monoclinic Cs2ZrCl4Br2 (No. 12)
functional: DFT-r2SCAN
static dielectric constant: 7

CuS2/Ge(110) Schottky contact
functional: r²SCAN with HSE06 band edges
remark: this method failed its lab check
electron barrier: 0.58 eV
hole barrier: 0.07 eV